Calculated properties

Formula, Space group, Method, Magnetic moment per formula unit [μB]
LaYScAlO6, #4, r²SCAN, 0.00